Calculated properties

With r²SCAN, we obtain for Na2US3 [C2/m] a spin polarisation of current of 100 %.